crystal & space group & method & remark & result \\
\hline
Ge12O3N14 & Cm & r2SCAN+rVV10 & - & cell volume (58 atoms) 780.1 Å³ \\
AlGa4N5 & I-4 & DFT (LDA) & - & cell volume 218.6 Å³; number of formula units Z 2; volume per atom 10.93 Å³ \\
fcc Pd & - & optB86b-vdW & - & unit-cell volume 59.50 Å³; number of atoms in the cell 4 \\
corundum V2O3 & - & MACE-MPA-0 (machine-learned potential) & not the ground state & unit cell volume (hexagonal axes, Z = 6) 319.6 Å³ \\
TiNiO3 & R-3 & DFT-PBEsol & - & conventional cell volume (hexagonal axes, 60 atoms) 591.7 Å³ \\
Sn6Cu5Au & C2/m & DFT-PBEsol & - & conventional cell volume (Z = 2) 456.4 Å³ \\
Pb2LaTaO6 & C2/m & hybrid DFT (HSE06) & - & volume of the unit cell (Z = 2) 311.7 Å³ \\
Ta2MoN3 & Pmc21 & DFT (r2SCAN) & - & volume of the unit cell (12 atoms) 134.3 Å³ \\
TiMgLi2O4 & I-4m2 & hybrid DFT (HSE06) & - & unit cell volume 141.8 Å³; number of atoms in the cell 16 \\
corundum-type In2O3 & - & DFT-PBEsol & - & unit-cell volume (hexagonal axes) 383.7 Å³; number of formula units Z 6 \\
Sr3Mo2O7 & C2/c & r2SCAN+U & - & cell volume V 663.4 Å³; number of formula units Z 4 \\
AlIn3N4 & C2/m & DFT (LDA) & - & cell volume V 367.3 Å³; number of formula units Z 4 \\
VBaN3 & Cmcm & DFT (r2SCAN) & - & conventional cell volume (Z = 4) 312.2 Å³ \\
Al4CoRh3 & P4/mmm & DFT-PBEsol & - & unit cell volume (8 atoms) 101.5 Å³; volume per atom 12.69 Å³ \\
chalcopyrite MgGeSb2 & - & DFT (r2SCAN) & - & unit cell volume 503.1 Å³; number of formula units Z 4 \\
Cd2ScZn & F-43m & DFT-PBEsol & - & conventional cell volume (Z = 4) 297.9 Å³; volume per atom 18.62 Å³ \\
Ga2NiMn2B2 & P2/m & DFT (r2SCAN) & - & volume of the unit cell (14 atoms) 147.1 Å³; volume per atom 10.51 Å³ \\
NbGaO4 & C2/m & SevenNet-0+D3(BJ) (machine-learned potential) & - & unit cell volume (24 atoms) 307.5 Å³; volume per atom 12.81 Å³ \\
ordered Sc0.5In0.5N & P-4m2 & DFT-PBE & - & cell volume V (4 atoms) 61.37 Å³ \\
Sc2Sb2SeSTe4 & Imm2 & DFT-PBEsol & - & conventional cell volume 538.1 Å³; number of formula units Z 2 \\
NbTaSc2O8 & P2 & SevenNet-l3i5 (machine-learned potential) & - & unit cell volume 144.5 Å³; number of formula units Z 1 \\
In2TlSr8 & C2/m & DFT (r2SCAN) & - & volume of the unit cell 909.9 Å³; number of atoms in the cell 22 \\
Al2GeSiO7 & Cm & SevenNet-0 (machine-learned potential) & - & unit-cell volume (22 atoms) 236.9 Å³; volume per atom 10.77 Å³ \\
NiMn5 & P-62m & hybrid DFT (HSE06) & - & conventional cell volume 60.65 Å³; number of atoms in the cell 6 \\